## BaMg2P2 in P-3m1
r2SCAN+rVV10 with HSE06 band edges results
p-type pinning level above the valence band edge: 0.21 eV
n-type doping limit below the CBM: -0.88 eV

## Ca2AuSb in Fm-3m
r2SCAN+rVV10 with HSE06 band edges results
p-type pinning level above the valence band edge: -0.50 eV
n-type doping limit below the CBM: 0.01 eV